self-consistent phonons (a learned potential corrected by r2SCAN+rVV10, on DFT's structure as the potential relaxed it when warm) run on Rb2KBi (P63/mmc), temperature: 600 finished: σ^A (600 K, SCPH, r2SCAN-corrected MLIP, no zero-point motion) = 0.45